Computed values

U4Ir7Be6 in Im-3m | DFT (r2SCAN) | net magnetic moment per formula unit 0.00 μB
Mn4CuS8 in F-43m | DFT-PBEsol (remark: not the ground state) | magnetic moment 4.88 μB per formula unit
Tl5Nb2S4Cl9 in Immm | r²SCAN+rVV10 | net moment 0.00 μB/formula unit
LiV2B6 in P6/mmm | DFT (r2SCAN) | net magnetic moment 0.00 μB/formula unit
CaLaNi2O5 in P4/mmm | DFT (r2SCAN) | total spin moment per formula unit 0.00 μB
Sr2ZnNbO6 in C2/m | DFT (r2SCAN) | net moment 1.0 μB/formula unit
BaDyCuTe3 in Cmcm | r²SCAN+rVV10 (remark: 4f moments left out) | net moment per formula unit 0.00 μB
La2Mn2O3Te2 in Immm | DFT-PBEsol | magnetic moment per formula unit 0.00 μB